Computed values

Formula  Symmetry  System  Method  Remark  Result
Ba2Pd4Si3  #64  -  r2SCAN  -  reflectance (450 nm) 45 %; reflectance (550 nm) 50 %; reflectance (633 nm) 53 %; reflectance (650 nm) 52 %
MgPt3O6  Cmmm  -  r2SCAN  -  shear modulus 78.3 GPa; Young's modulus 209 GPa; Poisson ratio 0.34; density 10.5 g/cm³; hydrostatic bulk modulus 212 GPa; universal anisotropy index 1.4
MoCrB  #62  -  r2SCAN  -  colour CIELAB (L*) 79; colour CIELAB (a*) 0.00; colour CIELAB (b*) 2; colour CIELAB (C*) 2
Zr3Ru4Al  #47  -  r2SCAN  -  field gradient Vzz (Al) 1.01 ×10²¹ V/m²; field gradient's asymmetry (Al) 0.26; quadrupole coupling size (Al) 3.58 MHz; highest NQR line (Al) 1.06 MHz
a-Ga13Ge11Te76  -  -  r2SCAN+D3  a learned potential made the glass  formation energy -0.041 eV/atom
ZnGe2F6  #15  electrons as charge carriers  r2SCAN+SOC  -  highest power factor over relaxation time (300 K) 24 ×10¹⁰ W/(m K² s); highest power factor over relaxation time (600 K) 38 ×10¹⁰ W/(m K² s); highest power factor over relaxation time (900 K) 41 ×10¹⁰ W/(m K² s)
Sm2CoScO6  P21/c  Co on Sc's site, in the growth that favours it most  r2SCAN with HSE06 band edges  -  formation energy with Fermi level at valence band top (charge 0) 0.19 eV; formation energy with Fermi level at valence band top (charge -1) 2.23 eV; formation energy with Fermi level at valence band top (charge -2) 5.83 eV
Tl2AgNpBr8  #10  -  r2SCAN+U  -  formation energy -1.0 eV/atom